Calculated properties

Crystal & Space group & Case & Method & Remark & Result & experiment \\
\hline
PoO2 & #225 & - & r²SCAN & - & enthalpy of formation -1.01 eV/atom & formation enthalpy = -252 kJ/mol, or -0.871 eV/atom (cubic, 298.15 K) \\
In4NAs2Sb & R3m & -3% uniaxial strain along [0001] & optB88-vdW & - & DOS within ~0.2 eV of E_F 0.122 states/eV per atom & - \\
intermetallic Mg3Pd2Zn7 & #166 & - & r²SCAN & - & L* value 88; CIE 1976 a* coordinate 1; b* coordinate in CIELAB colour space 5; colour coordinate C* (CIELAB) 5 & - \\
Rb3K2OsO6 (rubidium potassium osmium oxide) & #12 & - & r²SCAN & - & electron effective mass at 2° from [101] 1.5 m_0; m_e*[010] 6.3 m_0; electron effective mass at 2° from [10−1] 9.0 m_0 & - \\
Ruddlesden–Popper TiSmNaO4 & #129 & - & r²SCAN & - & ratio of bulk modulus to shear modulus 2.18; longitudinal elastic wave velocity (v_l) 6.17 km s⁻¹; transverse acoustic velocity 3.29 km s⁻¹; average sound velocity 3.67 km s⁻¹; Θ_D 469 K; κ_min 1.3 W/m-K & - \\
In2S3 & Imm2 & electrons & r2SCAN with spin–orbit coupling & - & peak thermoelectric power factor per relaxation time at 300 K 1.9 ×10¹⁰ W/(m K² s); peak thermoelectric power factor per relaxation time at 600 K 5.0 ×10¹⁰ W/(m K² s); peak thermoelectric power factor per relaxation time at 900 K 9.0 ×10¹⁰ W/(m K² s) & - \\
CaRuSb (calcium ruthenium antimonide) & #129 & - & r²SCAN & metallic, and in good metals electrons carry most of the heat & ratio of bulk modulus to shear modulus 1.83; longitudinal elastic wave velocity (v_l) 4.48 km s⁻¹; transverse acoustic velocity 2.52 km s⁻¹; average sound velocity 2.81 km s⁻¹; Θ_D 294 K; κ_min 0.66 W/m-K & - \\
PbCu2O2 & C2/c & temperature: 300 & r2SCAN+U & - & largest principal value of the r2SCAN+U BTE lattice thermal conductivity tensor at 300 K 3.19 W/m-K; directionally averaged isotopically pure lattice thermal conductivity κ_lat at 300 K from the Boltzmann transport equation with r²SCAN+U 2.69 W/m-K; relative weight of four-phonon processes in the scattering of heat-conducting phonons at 300 K (r2SCAN+U Boltzmann transport) 24.0 %; phonon mean free path at 50% cumulative lattice thermal conductivity at 300 K (BTE, r2SCAN+U) 22.0 nm; κ_ph,a (300 K, r2SCAN+U BTE) 3.08 W/m-K; b-axis lattice thermal conductivity κ_l at T = 300 K from Boltzmann transport theory at the r²SCAN+U level 2.35 W/m-K & - \\
Zn2Ba2B6O13(001) & #2 & terminated by O over Zn & r²SCAN & - & surface relaxation Δz of the outer O atoms (relative to the slab center, outward positive) 0.05 angstrom & - \\
Gd2Ni8PbGe & Immm & - & SOGGA & doubtful: it includes the strain energy of another functional's geometry & enthalpy of formation -0.37 eV/atom & - \\
ScIrSb (scandium iridium antimonide) & #62 & - & r²SCAN & - & average Sc Bader charge 1.62 e; average Ir Bader charge -1.67 e; average Sb Bader charge 0.05 e & - \\
intermetallic NiPt2Sn4 & #166 & - & r²SCAN & - & absorption cross section per unit volume of a small sphere in water from 400 to 700 nm 13 μm²/μm³; absorption cross section per unit volume of a small sphere in water from 700 to 1350 nm 5.2 μm²/μm³ & - \\